First-principles data

With DFT-r2SCAN, we obtain for β-ZrSi (Cmcm) a total spin moment of 0.00 μB/formula unit.
With DFT-r2SCAN, we obtain for Ti7MnFe16Si8 (Fm-3m) a total spin moment of 3.00 μB/formula unit.